[DFT-r2SCAN] MnRh5In4 in No. 123: log-log slope of magnetic moment versus volume = 0.27, bulk modulus of elasticity = 171 GPa